DFT results

PdS (palladium sulfide) (P6₃/mmc, no. 194) by PBEsol+DMFT -> electronic heat capacity coefficient γ 2.354 mJ/(mol K²)
Nb₂CO₂ (R3̄m, no. 166) by PBEsol+DMFT -> electronic heat capacity coefficient γ 2.555 mJ/(mol K²)